First-principles data

Within r²SCAN+rVV10, averaged at 300 K, monoclinic ordered Hf0.5Zr0.5S3 (space group Pm, no. 6) is found to have an avg. mh* of 0.93 m_0.